Computed values

We ran linear response in PBEsol on LaGa4 (I4/mmm) and found that its electron-phonon coupling constant λ is 0.48. When LiZrIrSn (F-43m, No. 216) is calculated with mBJ, the calculated Tran–Blaha modified Becke–Johnson (TB-mBJ) electronic band gap is 1.56 eV.